Simulation summary

Within r2SCAN+rVV10 with HSE06 band edges, a cubic PbS(100)/tetragonal SnO2(100) junction is found to have a VBO (PbS − SnO2) of 3.76 eV. a tetragonal ZnSiAs2(101)/tetragonal AgGaS2(101) junction was studied in r2SCAN+rVV10 with HSE06 band edges (remark: this method missed its lab check), where its VBO (ZnSiAs2 − AgGaS2) equals 0.69 eV. Within r2SCAN+rVV10 with HSE06 band edges, a cubic BeSe(110)/low-pressure Mg3BN3(10-10) junction is found to have a VBO (BeSe − Mg3BN3) of -0.993 eV and a CBO (BeSe − Mg3BN3) of -0.236 eV. Within r2SCAN+rVV10 with HSE06 band edges, a M-fergusonite PrNbO4(22-1)/monoclinic MgGeO3(11-1) junction (remark: 4f levels left out) is found to have a VBO (PrNbO4 − MgGeO3) of 1.21 eV and a CBO (PrNbO4 − MgGeO3) of 1.86 eV. an orthorhombic InOF(011)/monoclinic Y2GeO5(10-1) junction was studied in r2SCAN+rVV10 with HSE06 band edges, where its VBO (InOF − Y2GeO5) equals -0.24 eV and its CBO (InOF − Y2GeO5) equals -2.96 eV. a monoclinic LaTaO4(001)/hexagonal Si3N4(10-10) junction, fit 2 was studied in r2SCAN+rVV10 with HSE06 band edges, where its VBO (LaTaO4 − Si3N4) equals -3.01 eV and its CBO (LaTaO4 − Si3N4) equals -3.81 eV. Cmcm DyCl3(021) on Fm-3m CeO2(111) was studied in r2SCAN+rVV10 with HSE06 band edges (remark: 4f levels left out), where its VBO (DyCl3 − CeO2) equals 0.05 eV and its CBO (DyCl3 − CeO2) equals 1.36 eV. a rhombohedral RbTmO2(0001)/tetragonal LuPO4(100) junction was studied in r2SCAN+rVV10 with HSE06 band edges (remark: 4f levels left out), where its VBO (RbTmO2 − LuPO4) equals 6.25 eV and its CBO (RbTmO2 − LuPO4) equals 3.08 eV. a tetragonal AlGaAs2(112) [zincblende (110)]/tetragonal CdSiAs2(110) junction, fit 3 was studied in HSE06 (remark: not checked against measurements), where its VBO (AlGaAs2 − CdSiAs2) equals -0.09 eV and its CBO (AlGaAs2 − CdSiAs2) equals 0.22 eV. Within r2SCAN+rVV10 with dielectric-dependent hybrid r2SCAN band edges, P-4m2 AlInP2(100) [zincblende (110)] on F-43m CuBr(110) (remark: this method missed its lab check) is found to have a VBO (AlInP2 − CuBr) of 0.39 eV and a CBO (AlInP2 − CuBr) of 0.09 eV. a cubic InAs(110)/α-CaF2(110) junction was studied in r2SCAN+rVV10 with HSE06 band edges, where its VBO (InAs − CaF2) equals 5.84 eV and its CBO (InAs − CaF2) equals -3.36 eV. Within r2SCAN+rVV10 with HSE06 band edges, a rhombohedral CdCl2(0001)/hexagonal ZnO(0001)A junction is found to have a VBO (CdCl2 − ZnO) of -1.80 eV and a CBO (CdCl2 − ZnO) of 0.54 eV. Within r2SCAN+rVV10 with HSE06 band edges, a rhombohedral LiNbO3(11-20)/TiO2(100) [P4_2/mnm] junction is found to have a VBO (LiNbO3 − TiO2) of -1.04 eV and a CBO (LiNbO3 − TiO2) of 0.62 eV. Within r2SCAN+rVV10 with HSE06 band edges, Fm-3m SrCl2(110) on Imma SiB3(010) is found to have a VBO (SrCl2 − SiB3) of -2.72 eV and a CBO (SrCl2 − SiB3) of 1.74 eV. Pmc21 AlInN2(110) [wurtzite (10-10)] on Fm-3m Li2O(111), fit 2 was studied in r2SCAN+rVV10 with HSE06 band edges, where its VBO (AlInN2 − Li2O) equals 1.35 eV and its CBO (AlInN2 − Li2O) equals -2.80 eV. C2/m AlWO4(20-1) on I4/mmm Sr2TiO4(110) was studied in r2SCAN+rVV10 with HSE06 band edges, where its VBO (AlWO4 − Sr2TiO4) equals 0.171 eV and its CBO (AlWO4 − Sr2TiO4) equals -1.03 eV. a cubic KZnF3(110)/α-CaF2(110) junction was studied in r2SCAN+rVV10 with HSE06 band edges, where its VBO (KZnF3 − CaF2) equals 0.94 eV and its CBO (KZnF3 − CaF2) equals -2.17 eV. Within r2SCAN+rVV10 with HSE06 band edges, a monoclinic PrCuS2(001)/trigonal SrZn2As2(0001) junction (remark: 4f levels left out) is found to have a VBO (PrCuS2 − SrZn2As2) of -0.93 eV and a CBO (PrCuS2 − SrZn2As2) of 0.04 eV. Within r2SCAN+rVV10 with HSE06 band edges, a cubic CdS(110)/monoclinic Ga2O3(100) junction, fit 2 is found to have a VBO (CdS − Ga2O3) of 1.69 eV and a CBO (CdS − Ga2O3) of -0.371 eV. a NaCl-type LiI(100)/tetragonal SrS2(112) junction, fit 3 was studied in r2SCAN+rVV10 with HSE06 band edges, where its VBO (LiI − SrS2) equals -1.10 eV and its CBO (LiI − SrS2) equals 1.49 eV. a trigonal CaMg2Sb2(0001)/cubic MgAl2O4(100) junction was studied in r2SCAN+rVV10 with HSE06 band edges, where its VBO (CaMg2Sb2 − MgAl2O4) equals 4.84 eV and its CBO (CaMg2Sb2 − MgAl2O4) equals -1.26 eV. an orthorhombic BaZnF4(010)/rhombohedral MoS2(0001) junction was studied in r2SCAN+rVV10 with HSE06 band edges, where its VBO (BaZnF4 − MoS2) equals -3.54 eV and its CBO (BaZnF4 − MoS2) equals 2.22 eV. Within r2SCAN+rVV10 with HSE06 band edges, a rhombohedral Al2O3(0001)/matlockite-type BaHBr(101) junction is found to have a VBO (Al2O3 − BaHBr) of -1.29 eV and a CBO (Al2O3 − BaHBr) of 2.83 eV. a zircon TbVO4(100)/hexagonal GaS(0001) junction was studied in r2SCAN+rVV10 with HSE06 band edges (remark: 4f levels left out), where its VBO (TbVO4 − GaS) equals -2.37 eV and its CBO (TbVO4 − GaS) equals -0.193 eV. an orthorhombic Sb2Se3(100)/rhombohedral KYS2(10-14) junction, fit 2 was studied in r2SCAN+rVV10 with HSE06 band edges, where its VBO (Sb2Se3 − KYS2) equals 0.0820 eV and its CBO (Sb2Se3 − KYS2) equals -1.83 eV. Within r2SCAN+rVV10 with HSE06 band edges, an orthorhombic GeS(100)/tetragonal AgInS2(110) junction is found to have a VBO (GeS − AgInS2) of 0.655 eV and a CBO (GeS − AgInS2) of 0.890 eV. Fd-3m La2Hf2O7(110) on I-42d CuGaS2(110) was studied in r2SCAN+rVV10 with HSE06 band edges, where its VBO (La2Hf2O7 − CuGaS2) equals -1.92 eV and its CBO (La2Hf2O7 − CuGaS2) equals 1.80 eV. an orthorhombic inverse perovskite Sr3SiO(010)/monoclinic Nb2O5(111) junction was studied in r2SCAN+rVV10 with HSE06 band edges, where its VBO (Sr3SiO − Nb2O5) equals 3.94 eV and its CBO (Sr3SiO − Nb2O5) equals 0.514 eV. Within r2SCAN+rVV10 with HSE06 band edges, a tetragonal KAgO(110)/orthorhombic InPO4(010) junction is found to have a VBO (KAgO − InPO4) of 3.08 eV and a CBO (KAgO − InPO4) of 1.51 eV. a tetragonal ZnSnAs2(110)/tetragonal CuGaTe2(110) junction was studied in HSE06 (remark: not checked against measurements), where its VBO (ZnSnAs2 − CuGaTe2) equals -0.18 eV and its CBO (ZnSnAs2 − CuGaTe2) equals -0.73 eV. Within r2SCAN+rVV10 with HSE06 band edges, a cubic ZnTe(110)/cubic InAs(110) junction is found to have a VBO (ZnTe − InAs) of -0.15 eV. F-43m TaRuSb(110) on R-3 Ba2BiSbO6(10-14) was studied in r2SCAN+rVV10 with HSE06 band edges, where its VBO (TaRuSb − Ba2BiSbO6) equals 1.49 eV.